{"formula": "AlHfTaO6", "sg": "P42nm, No. 102", "xc": "MACE-MPA-0+D3(BJ) (machine-learned potential)", "cell volume per atom [Å3/atom]": 11}
{"formula": "Hf2Ge0.25Si0.75", "sg": "I4/mcm, No. 140", "case": "random solid solution", "xc": "DFT-r2SCAN", "cell volume per atom [Å3/atom]": 19}
{"formula": "Ti2Tl3", "sg": "Fdd2, No. 43", "xc": "SevenNet-l3i5 (machine-learned potential)", "cell volume per atom [Å3/atom]": 22}
{"formula": "Cu3Ni", "sg": "Pm-3m, No. 221", "xc": "DFT-r2SCAN", "cell volume per atom [Å3/atom]": 11}